Compound; Space group; Case; Method; Remark; Effective volume of one added fluorine atom [Å^3]
orthorhombic HfTi2N4; Cmcm, No. 63; F_i defect; DFT (r2SCAN); with one N atom pushed out of its site; 10.0
SrGd2O4; Pnma; interstitial F; DFT (r2SCAN); with one O atom pushed out of its site; 10.9